Computed values

VB2F8 (C2/m), neutral F vacancy (site 1 of 3), 33-atom cell
functional: r²SCAN+D3(BJ)
average outward displacement of the defect's nearest neighbors: -0.339 Å
largest atomic shift in the host crystal: 0.711 Å

InB5N4As2 (Cm), neutral boron vacancy (site 1 of 5), 36-atom supercell
functional: r²SCAN
remark: doubtful: the result may have an error that comes from the set-up or the analysis
average outward displacement of the defect's nearest neighbors: 0.282 Å

Rh5GaS8 (I-4m2), neutral Rh vacancy (4-fold site), 28-atom cell
functional: r²SCAN
average outward displacement of the defect's nearest neighbors: 0.065 Å
largest atomic shift in the host crystal: 0.066 Å

Ag3SbTe4 (C2/m), neutral tellurium vacancy (next to 5 Ag and 1 Sb), 24-atom supercell
functional: r²SCAN
average outward displacement of the defect's nearest neighbors: 0.127 Å
largest atomic shift in the host crystal: 0.628 Å

NiTl2OsO6 (Fm-3m), neutral thallium vacancy, 40-atom supercell
functional: r²SCAN
remark: not the ground state
average outward displacement of the defect's nearest neighbors: 0.017 Å
largest atomic shift in the host crystal: 0.049 Å

TaSn3S8 (P-3m1), neutral tin vacancy (site 2 of 2), 36-atom supercell
functional: r²SCAN+D3(BJ)
average outward displacement of the defect's nearest neighbors: -0.013 Å
largest atomic shift in the host crystal: 0.046 Å

Mn3Fe4Co (C2/m), neutral manganese vacancy (next to 2 Co, 4 Fe and 2 Mn), 32-atom supercell
functional: r²SCAN
remark: doubtful: the cell may not be fully relaxed
average outward displacement of the defect's nearest neighbors: -0.193 Å
largest atomic shift in the host crystal: 0.432 Å